crystal, symmetry, case, method, remark, result
GeRuS, Pmn21, mobile electrons, HSE06 with spin–orbit coupling, -, Seebeck coefficient at 600 K and a carrier concentration of 1e+18 cm⁻³ -638 μV/K; Seebeck coefficient at 600 K and a carrier concentration of 1e+19 cm⁻³ -440 μV/K; Seebeck coefficient at 600 K and a carrier concentration of 1e+20 cm⁻³ -252 μV/K; Seebeck coefficient at 600 K and a carrier concentration of 1e+21 cm⁻³ -109 μV/K
calcium zinc silicide CaZnSi, P63/mmc, p-type transport, HSE06 with spin–orbit coupling, -, Seebeck coefficient at 600 K and a carrier concentration of 1e+18 cm⁻³ -21 μV/K; Seebeck coefficient at 600 K and a carrier concentration of 1e+19 cm⁻³ -18 μV/K
AgIn3P2Se2, P-4m2, mobile electrons, r²SCAN with spin–orbit coupling, "The undoped crystal's own electrons and holes change the coefficient by 10 μV/K or more up to 10¹⁸ per cm³ at 900 K, and the second set's often at heavier doping and lower temperature too. Those values hang on the gap, and on giving electrons and holes the same relaxation time. r2SCAN usually makes a gap too narrow. HSE06 gives these bands a gap of 0.92 eV", Seebeck coefficient at 600 K and a carrier concentration of 1e+18 cm⁻³ -253 μV/K; Seebeck coefficient at 600 K and a carrier concentration of 1e+19 cm⁻³ -107 μV/K
HfTiO4, P-1, electrons, HSE06 with spin–orbit coupling, "The electrons are so heavy that they may hop rather than move in bands, which the calculation assumes", Seebeck coefficient at 600 K and a carrier concentration of 1e+18 cm⁻³ -826 μV/K; Seebeck coefficient at 600 K and a carrier concentration of 1e+19 cm⁻³ -627 μV/K; Seebeck coefficient at 600 K and a carrier concentration of 1e+20 cm⁻³ -429 μV/K; Seebeck coefficient at 600 K and a carrier concentration of 1e+21 cm⁻³ -234 μV/K
Te3SeO8, P-1, electrons, HSE06 with spin–orbit coupling, -, Seebeck coefficient at 600 K and a carrier concentration of 1e+18 cm⁻³ -671 μV/K; Seebeck coefficient at 600 K and a carrier concentration of 1e+19 cm⁻³ -473 μV/K; Seebeck coefficient at 600 K and a carrier concentration of 1e+20 cm⁻³ -279 μV/K; Seebeck coefficient at 600 K and a carrier concentration of 1e+21 cm⁻³ -113 μV/K
barium silver aluminum fluoride BaAgAlF6, P312, mobile electrons, r²SCAN with spin–orbit coupling, -, Seebeck coefficient at 600 K and a carrier concentration of 1e+18 cm⁻³ -523 μV/K; Seebeck coefficient at 600 K and a carrier concentration of 1e+19 cm⁻³ -326 μV/K; Seebeck coefficient at 600 K and a carrier concentration of 1e+20 cm⁻³ -146 μV/K
potassium magnesium antimonide KMgSb, P4/nmm, mobile electrons, r²SCAN with spin–orbit coupling, -, Seebeck coefficient at 600 K and a carrier concentration of 1e+18 cm⁻³ -482 μV/K; Seebeck coefficient at 600 K and a carrier concentration of 1e+19 cm⁻³ -289 μV/K; Seebeck coefficient at 600 K and a carrier concentration of 1e+20 cm⁻³ -136 μV/K; Seebeck coefficient at 600 K and a carrier concentration of 1e+21 cm⁻³ -89 μV/K
Zn2SiO4, I-42m, p-type transport, HSE06 with spin–orbit coupling, -, Seebeck coefficient at 600 K and a carrier concentration of 1e+18 cm⁻³ 737 μV/K; Seebeck coefficient at 600 K and a carrier concentration of 1e+19 cm⁻³ 539 μV/K; Seebeck coefficient at 600 K and a carrier concentration of 1e+20 cm⁻³ 343 μV/K; Seebeck coefficient at 600 K and a carrier concentration of 1e+21 cm⁻³ 166 μV/K
AgAlGeTe4, I-4, mobile electrons, HSE06 with spin–orbit coupling, -, Seebeck coefficient at 600 K and a carrier concentration of 1e+18 cm⁻³ -471 μV/K; Seebeck coefficient at 600 K and a carrier concentration of 1e+19 cm⁻³ -276 μV/K; Seebeck coefficient at 600 K and a carrier concentration of 1e+20 cm⁻³ -112 μV/K; Seebeck coefficient at 600 K and a carrier concentration of 1e+21 cm⁻³ -60 μV/K
Ba2Ag2ZnO2Se2, Cmce, p-type transport, r²SCAN with spin–orbit coupling, -, Seebeck coefficient at 600 K and a carrier concentration of 1e+18 cm⁻³ 615 μV/K; Seebeck coefficient at 600 K and a carrier concentration of 1e+19 cm⁻³ 418 μV/K; Seebeck coefficient at 600 K and a carrier concentration of 1e+20 cm⁻³ 232 μV/K; Seebeck coefficient at 600 K and a carrier concentration of 1e+21 cm⁻³ 95 μV/K
gray As, R-3m, p-type transport, HSE06 with spin–orbit coupling, -, Seebeck coefficient at 600 K and a carrier concentration of 1e+18 cm⁻³ 15 μV/K; Seebeck coefficient at 600 K and a carrier concentration of 1e+19 cm⁻³ 15 μV/K; Seebeck coefficient at 600 K and a carrier concentration of 1e+20 cm⁻³ 15 μV/K; Seebeck coefficient at 600 K and a carrier concentration of 1e+21 cm⁻³ 18 μV/K
keatite (SiO2), P43212, mobile electrons, HSE06 with spin–orbit coupling, -, Seebeck coefficient at 600 K and a carrier concentration of 1e+18 cm⁻³ -499 μV/K; Seebeck coefficient at 600 K and a carrier concentration of 1e+19 cm⁻³ -303 μV/K; Seebeck coefficient at 600 K and a carrier concentration of 1e+20 cm⁻³ -129 μV/K
barium gallium hydride BaGaH5, P21, mobile electrons, r²SCAN with spin–orbit coupling, -, Seebeck coefficient at 600 K and a carrier concentration of 1e+18 cm⁻³ -601 μV/K; Seebeck coefficient at 600 K and a carrier concentration of 1e+19 cm⁻³ -404 μV/K; Seebeck coefficient at 600 K and a carrier concentration of 1e+20 cm⁻³ -211 μV/K; Seebeck coefficient at 600 K and a carrier concentration of 1e+21 cm⁻³ -58 μV/K
PtOF2, Pca21, p-type transport, r²SCAN with spin–orbit coupling, "The undoped crystal's own electrons and holes change the coefficient by 10 μV/K or more up to 10¹⁸ per cm³ at 600 K and up to 10²⁰ at 900 K, and the second set's often at heavier doping and lower temperature too. Those values, of which some even have their sign reversed, hang on the gap, and on giving electrons and holes the same relaxation time. r2SCAN usually makes a gap too narrow. HSE06 gives these bands a gap of 2.24 eV; The holes are so heavy that they may hop rather than move in bands, which the calculation assumes", Seebeck coefficient at 600 K and a carrier concentration of 1e+18 cm⁻³ 641 μV/K; Seebeck coefficient at 600 K and a carrier concentration of 1e+19 cm⁻³ 576 μV/K; Seebeck coefficient at 600 K and a carrier concentration of 1e+20 cm⁻³ 380 μV/K; Seebeck coefficient at 600 K and a carrier concentration of 1e+21 cm⁻³ 184 μV/K
CaHAsO4·2H2O, Cc, electrons, HSE06 with spin–orbit coupling, -, Seebeck coefficient at 600 K and a carrier concentration of 1e+18 cm⁻³ -498 μV/K; Seebeck coefficient at 600 K and a carrier concentration of 1e+19 cm⁻³ -302 μV/K; Seebeck coefficient at 600 K and a carrier concentration of 1e+20 cm⁻³ -127 μV/K
hafnium titanium nickel antimonide Hf2TiNi4Sb4, I-42m, p-type transport, HSE06 with spin–orbit coupling, -, Seebeck coefficient at 600 K and a carrier concentration of 1e+18 cm⁻³ 601 μV/K; Seebeck coefficient at 600 K and a carrier concentration of 1e+19 cm⁻³ 423 μV/K; Seebeck coefficient at 600 K and a carrier concentration of 1e+20 cm⁻³ 232 μV/K; Seebeck coefficient at 600 K and a carrier concentration of 1e+21 cm⁻³ 107 μV/K
Li6O(PO4)Cl, F-43m, mobile electrons, HSE06 with spin–orbit coupling, -, Seebeck coefficient at 600 K and a carrier concentration of 1e+18 cm⁻³ -513 μV/K; Seebeck coefficient at 600 K and a carrier concentration of 1e+19 cm⁻³ -317 μV/K; Seebeck coefficient at 600 K and a carrier concentration of 1e+20 cm⁻³ -138 μV/K
half-Heusler TaPtGa, -, p-type transport, HSE06 with spin–orbit coupling, -, Seebeck coefficient at 600 K and a carrier concentration of 1e+18 cm⁻³ 678 μV/K; Seebeck coefficient at 600 K and a carrier concentration of 1e+19 cm⁻³ 480 μV/K; Seebeck coefficient at 600 K and a carrier concentration of 1e+20 cm⁻³ 286 μV/K; Seebeck coefficient at 600 K and a carrier concentration of 1e+21 cm⁻³ 125 μV/K
Rb2Pb(SeO4)2, R-3m, p-type transport, HSE06 with spin–orbit coupling, -, Seebeck coefficient at 600 K and a carrier concentration of 1e+18 cm⁻³ 768 μV/K; Seebeck coefficient at 600 K and a carrier concentration of 1e+19 cm⁻³ 570 μV/K; Seebeck coefficient at 600 K and a carrier concentration of 1e+20 cm⁻³ 371 μV/K; Seebeck coefficient at 600 K and a carrier concentration of 1e+21 cm⁻³ 171 μV/K
GeAs4Se7, P-3m1, mobile electrons, r²SCAN with spin–orbit coupling, "The undoped crystal's own electrons and holes change the coefficient by 10 μV/K or more up to 10¹⁸ per cm³ at 600 K and up to 10¹⁹ at 900 K, and the second set's often at heavier doping and lower temperature too. Those values hang on the gap, and on giving electrons and holes the same relaxation time. r2SCAN usually makes a gap too narrow. HSE06 gives these bands a gap of 0.66 eV", Seebeck coefficient at 600 K and a carrier concentration of 1e+18 cm⁻³ -254 μV/K; Seebeck coefficient at 600 K and a carrier concentration of 1e+19 cm⁻³ -256 μV/K; Seebeck coefficient at 600 K and a carrier concentration of 1e+20 cm⁻³ -134 μV/K; Seebeck coefficient at 600 K and a carrier concentration of 1e+21 cm⁻³ -102 μV/K
cubic HfO2, Fm-3m, electrons, r²SCAN with spin–orbit coupling, -, Seebeck coefficient at 600 K and a carrier concentration of 1e+18 cm⁻³ -686 μV/K; Seebeck coefficient at 600 K and a carrier concentration of 1e+19 cm⁻³ -488 μV/K; Seebeck coefficient at 600 K and a carrier concentration of 1e+20 cm⁻³ -295 μV/K; Seebeck coefficient at 600 K and a carrier concentration of 1e+21 cm⁻³ -134 μV/K
K2Se2O7, C2/c, mobile electrons, HSE06 with spin–orbit coupling, -, Seebeck coefficient at 600 K and a carrier concentration of 1e+18 cm⁻³ -539 μV/K; Seebeck coefficient at 600 K and a carrier concentration of 1e+19 cm⁻³ -343 μV/K; Seebeck coefficient at 600 K and a carrier concentration of 1e+20 cm⁻³ -161 μV/K; Seebeck coefficient at 600 K and a carrier concentration of 1e+21 cm⁻³ -39 μV/K
lanthanum tantalum oxide LaTa3O9, C2/m, mobile electrons, HSE06 with spin–orbit coupling, -, Seebeck coefficient at 600 K and a carrier concentration of 1e+18 cm⁻³ -586 μV/K; Seebeck coefficient at 600 K and a carrier concentration of 1e+19 cm⁻³ -389 μV/K; Seebeck coefficient at 600 K and a carrier concentration of 1e+20 cm⁻³ -202 μV/K; Seebeck coefficient at 600 K and a carrier concentration of 1e+21 cm⁻³ -53 μV/K
Y-Mg-Ga compound YMgGa, P-62m, p-type transport, HSE06 with spin–orbit coupling, -, Seebeck coefficient at 600 K and a carrier concentration of 1e+18 cm⁻³ -22 μV/K; Seebeck coefficient at 600 K and a carrier concentration of 1e+19 cm⁻³ -22 μV/K; Seebeck coefficient at 600 K and a carrier concentration of 1e+20 cm⁻³ -20 μV/K; Seebeck coefficient at 600 K and a carrier concentration of 1e+21 cm⁻³ 39 μV/K